[PBEsol] ordered Sn0.5Ge0.5Se (R-3m): cell volume (hexagonal axes) = 285.0 Å³, number of atoms in the cell = 12
[optB88-vdW] Au3SF2 (Immm): unit cell volume = 206.2 Å³, number of atoms in the cell = 12